Calculated properties

CaMg2N2(10-11)/Ba2ZnBi2(010) stack by r²SCAN+rVV10 → work of separation 0.507 J m-2, d_min (film–substrate) 3.01 Å, interfacial dipole -0.0831 eV
IrO2(100)/V3B4(001) stack by r²SCAN+rVV10 → work of separation 5.28 J m-2, d_min (film–substrate) 1.77 Å, Φ(IrO2) − Φ(V3B4) 1.94 eV
LaS(100)/Ti3AlC(100) stack by r²SCAN+rVV10 → work of separation 1.95 J m-2, d_min (film–substrate) 2.56 Å, Φ(LaS) − Φ(Ti3AlC) -1.72 eV
AgCd2GaS4(100)/Ag2SiS3(001) stack by r²SCAN+rVV10 → work of separation 0.77 J m-2, d_min (film–substrate) 2.50 Å, interfacial dipole 0.44 eV